Calculated properties

We ran HSE06+D3 on SSeSi (Ima2, orthorhombic) and found that its lowest optical phonon at the zone centre (negative if imaginary) is 51.36 cm⁻¹. We ran r2SCAN+U on AsNaO5Pu (C2/c, monoclinic) and found that its energy above hull is 49 meV/atom and its density is 5.73 g/cm³. We ran DFT-r2SCAN on Ta4SnC2P (P-6m2) and found that its bulk modulus is 212 GPa. We ran DFT-r2SCAN on BPd5 (P21/c, monoclinic) and found that its volume is 13.8 Å³/atom. When B4MoY (Pbam, orthorhombic) is calculated with r2SCAN+SOC, the valence spin splitting is 0.00 meV, the valence spin splitting coefficient α is 0.00 eV Å, the conduction spin splitting is 0.00 meV and the conduction spin splitting coefficient α is 0.00 eV Å. We ran DFT-r2SCAN on Al2Li2Pt (R-3m, rhombohedral) and found that its colour CIELAB (L*) is 81, its colour CIELAB (a*) is -2, its colour CIELAB (b*) is 22 and its colour CIELAB (C*) is 22. We ran PBEsol, with HSE06's band energies on zinc-blende SZn (F-43m, cubic) and found that its momentum relaxation time of holes is 23 fs, its hole mobility from full matrix elements, along the best axis is 47 cm²/(V s), its size of the Seebeck coefficient with 10¹⁸ holes per cm³, by that model is 510 μV/K, its holes' density-of-states mass on HSE06's bands is 1.48 mₑ, its weighted electron mobility, the mobility times the density-of-states mass to the power 3/2 is 40 cm²/(V s) and its weighted hole mobility, the mobility times the density-of-states mass to the power 3/2 is 83 cm²/(V s). We ran DFT-PBEsol on GaInN6Y4 (P2/m, monoclinic) and found that its theoretical smallest direct gap is 1.129 eV. When interstitial Li in Ba2Si5N8 (Pmn21) is calculated with the study of a defect (r2SCAN, against HSE06's band edges), the defect's formation energy in mid-gap, under the growth that favours it is 1.10 eV and the interstitial's formation energy in mid-gap, from its element is 0.31 eV. We ran DFT-r2SCAN on Na8PbO6 (R-3) and found that its electron density of states mass is 0.38 m_e, its effective density of conduction states at 300 K is 5.9e+18 per cm³, its distance to the next conduction band is 3.49 eV, its hole mass is 11 m_e, its hole density of states mass is 22 m_e and its effective density of valence states at 300 K is 2.6e+21 per cm³. When CsHP (C2/m, monoclinic) (lattice fixed to that of CsAsH) is calculated with DFT-r2SCAN, the theoretical band gap is 1.04 eV. When F6MgRbTl (Imma, orthorhombic) is calculated with DFT-r2SCAN, the field gradient Vzz (Rb) is -1.79 ×10²¹ V/m², the field gradient's asymmetry (Rb) is 0.91, the quadrupole coupling size (Rb) is 5.79 MHz, the highest NQR line (Rb) is 3.27 MHz, the field gradient Vzz (Tl) is -16.0 ×10²¹ V/m² and the field gradient's asymmetry (Tl) is 0.41. We ran r2SCAN with HSE06's shift on amorphous Hf46Zr35Si19 oxide (remark: a learned potential made the glass) and found that its theoretical Tauc gap is 5.270 eV and its refractive index at 633 nm is 2.034. When 8H perovskite Ba4NaO12Ru3 is calculated with DFT-r2SCAN, the rms displacement along one axis at 298 K (Na) is 0.081 Å, the rms displacement along one axis at 298 K (Ba) is 0.090 Å, the rms displacement along one axis at 298 K (Ru) is 0.062 Å and the rms displacement along one axis at 298 K (O) is 0.096 Å. We ran r2SCAN+U+rVV10 on C4H14N2O10Te2V2 (P-1, triclinic) and found that its electrons per atom (filled shells, C 2p) is 3.0, its band centre from the valence band top (filled shells, C 2p) is -4.42 eV, its electrons per atom (filled shells, O 2p) is 4.9, its band centre from the valence band top (filled shells, O 2p) is -2.38 eV, its electrons per atom (filled shells, Te 5s) is 1.4 and its band centre from the valence band top (filled shells, Te 5s) is -8.00 eV. When Co2Ti3Zn3 (P-62m, hexagonal) is calculated with DFT-r2SCAN, the unscreened plasma energy of free electrons is 3.24 eV, the least unscreened plasma energy over polarisations is 2.86 eV, the lowest plasmon is 15.01 eV, the sunlight absorbed by an opaque piece is 41 %, the daylight through a 10 nm film is 17 % and the width of hyperbolic range is 0.00 eV. We ran DFT-r2SCAN on the Al3AuLa (001) surface (I4mm, tetragonal) (outermost layer Au, subsurface 2 Al) and found that its work function is 4.66 eV. We ran r2SCAN+rVV10 on LaSe4Y3 (P63/mmc, hexagonal) and found that its elastic constant (C11) is 118 GPa, its elastic constant (C12) is 58.1 GPa, its elastic constant (C13) is 68.6 GPa, its elastic constant (C33) is 111 GPa and its elastic constant (C44) is 64.0 GPa. When Au6Ba8Sr (R-3, rhombohedral) is calculated with r2SCAN+rVV10, the exfoliation energy is 34.9 meV/Å², the exfoliation energy is 132 meV/atom, the exfoliation energy from a better stacking is 35.8 meV/Å², the layer states at Fermi level is 0.88 per eV per atom and the layer work function is 2.68 eV. When Na(110) on top of B-ended Ta2B(001) is calculated with r2SCAN+rVV10, the work of separation is 1.52 J/m², the work of adhesion (at most twice the metal's surface energy) is 0.53 J/m², the contact angle is 0 degrees and the spacing is 2.22 Å. When monolayer Bi2Te3 on Au(111) is calculated with r2SCAN+rVV10, the unrelaxed work of separation is 0.772 J/m², the spacing is 2.63 Å, the work function of the contact is 5.25 eV and the change of vacuum level on adding the sheet is -0.778 eV. We ran DFT-r2SCAN on Al3MnPt4 (R-3m, rhombohedral) and found that its absorption of a small sphere in water (400 to 700 nm) is 25 μm²/μm³ and its absorption of a small sphere in water (700 to 1350 nm) is 3.9 μm²/μm³. When AlNbNiRu (P4mm, tetragonal) is calculated with DFT-PBEsol, the elastic Debye temperature is 391.3 K. When Au2Ba2In (C2/c, monoclinic) is calculated with DFT-r2SCAN, the states at the Fermi level per eV per atom of its element (Ba 5d) is 0.66, the states at the Fermi level per eV per atom of its element (Au 5d) is 0.079, the states at the Fermi level per eV per atom of its element (In 5s) is 0.037 and the states at the Fermi level per eV per atom of its element (In 5p) is 1.07. We ran DFT-HSE06 on B5Ba3O14PZn (Pmn21, orthorhombic) and found that its theoretical least direct gap is 6.82 eV and its theoretical band gap with spin-orbit coupling is 6.79 eV. We ran DFT-HSE06 on AlBaNaO6W (P63mc, hexagonal) and found that its theoretical band gap is 3.86 eV. We ran DFT-r2SCAN on Mg2NiRh (P4/mmm, tetragonal) and found that its states at the Fermi level per eV per atom of its element (Ni 3d) is 0.48 and its states at the Fermi level per eV per atom of its element (Rh 4d) is 0.43. When Z-phase TaCrN (P4/nmm) is calculated with HISS, the lowest optical phonon at the zone centre (negative if imaginary) is 117.8 cm⁻¹. Measurements on Na3O4Sb (phase not stated) find a formation enthalpy of -346.4 kcal/mol, or -1.878 eV/atom. When Na3O4Sb (P2/c, monoclinic) is calculated with DFT-r2SCAN, the energy above hull is 0.0 meV/atom, the cohesive energy is 3.97 eV/atom, the density is 4.36 g/cm³ and the formation energy with spin-orbit coupling is -1.825 eV/atom. We ran HSE06+SOC on ZrPdSi (Pnma) and found that its undoped Seebeck coefficient (a, 300 K) is 19 μV/K, its undoped Seebeck coefficient (a, 600 K) is 38 μV/K, its undoped Seebeck coefficient (a, 900 K) is 37 μV/K, its undoped Seebeck coefficient (b, 300 K) is -18 μV/K, its undoped Seebeck coefficient (b, 600 K) is -28 μV/K and its undoped Seebeck coefficient (b, 900 K) is -28 μV/K. When WRh3Ga2 (P4/mmm) is calculated with DFT-r2SCAN, the electrons per atom (filled shells, W 5d) is 4.8, the band centre from the Fermi level (filled shells, W 5d) is -3.16 eV, the electrons per atom (filled shells, Rh 4d) is 8.3, the band centre from the Fermi level (filled shells, Rh 4d) is -3.29 eV, the electrons per atom (filled shells, Ga 4s) is 1.0 and the band centre from the Fermi level (filled shells, Ga 4s) is -8.20 eV. We ran DFT-r2SCAN on H2NaNpO4 (P212121, orthorhombic) and found that its effective density of valence states at 300 K is 1.6e+21 per cm³, its distance to the next valence band of its spin is 0.00 eV and its distance to the valence top of the other spin is 1.47 eV.